DFT results

r²SCAN gives amorphous aluminum zirconium oxide (Zr/(Al+Zr) = 0.05) (remark: a learned potential made the glass) a low-frequency dielectric constant of 9.561.

r²SCAN predicts that a-SnGaGeOx (Sn:Ga:Ge = 73:18:9) (remark: a learned potential made the glass) has a low-frequency dielectric constant of 14.591.

r²SCAN predicts that amorphous Zr35Ta28Nb27Ge10 oxide (remark: a learned potential made the glass) has a low-frequency dielectric constant of 18.570.

r²SCAN gives a-GeTeSe (atomic ratio Ge:Te:Se = 25:25:50) (remark: a learned potential made the glass) a low-frequency dielectric constant of 12.0.